Task: estimate the r2SCAN+U shifted to the HSE06 gap result for triclinic NiMn3Cr2P6O24 (P1, No. 1).
Answer: long-wavelength limit of the optical refractive index n_∞ 1.96, ε_inf 3.83, 589 nm refractive index 2.16, optical birefringence (λ → ∞) 0.050, birefringence at 589 nm 0.028 and direct absorption edge (α = 1 μm⁻¹) 2.12 eV

Q: What does r2SCAN shifted to the HSE06 gap + spin-orbit coupling give for tetragonal BiSr4Te2Br (I4/mmm, No. 139)?
A: The long-wavelength limit of the optical refractive index n_∞ is 2.51, the ε_inf is 6.30, the 589 nm refractive index is 2.82, the optical birefringence (λ → ∞) is 0.069, the birefringence at 589 nm is 0.074 and the direct absorption edge (α = 1 μm⁻¹) is 1.35 eV.

Task: estimate the r2SCAN shifted to the HSE06 gap result for orthorhombic MgBa3Ge2 (Ibam, No. 72).
Answer: long-wavelength limit of the optical refractive index n_∞ 4.01, ε_inf 16.1, 589 nm refractive index 4.00, optical birefringence (λ → ∞) 0.535, birefringence at 589 nm 0.433 and direct absorption edge (α = 1 μm⁻¹) 0.70 eV

Q: What does r2SCAN+rVV10 shifted to the HSE06 gap give for orthorhombic C18H10FeN6Pd (Pnnm, No. 58)?
A: The long-wavelength limit of the optical refractive index n_∞ is 1.87, the ε_inf is 3.50, the 589 nm refractive index is 1.94, the optical birefringence (λ → ∞) is 0.284, the birefringence at 589 nm is 0.315 and the constringence is 16.